1. delafossite YCuO2 (No. 166), Zr substitutional on Y (Zr_Y), optimal growth conditions for forming the defect: r2SCAN with HSE06 band edges ΔE_f(q = +1) with the Fermi energy at the VBM -0.37 eV, ΔE_f(q = 0) with the Fermi energy at the VBM 2.66 eV, ΔE_f(q = -1) with the Fermi energy at the VBM 5.35 eV
2. LaSiP3 (No. 14), Se substitutional on P (Se_P), Wyckoff site 4e at 0.32, 0.71, 0.74, growth conditions giving the lowest defect formation energy: r2SCAN with HSE06 band edges (remark: further charges may be stable) ΔE_f(q = +1) with the Fermi energy at the VBM -0.21 eV, ΔE_f(q = 0) with the Fermi energy at the VBM 1.04 eV, ΔE_f(q = -1) with the Fermi energy at the VBM 2.79 eV